Formula, Symmetry, Method, Result
FeSb3O6, Pc, r2SCAN+U+rVV10, conventional cell volume (80 atoms) 1180 Å³
Si4Ge3Sn, Pm, r2SCAN+SOC, volume of the unit cell 181.7 Å³; number of formula units Z 1; volume per atom 22.72 Å³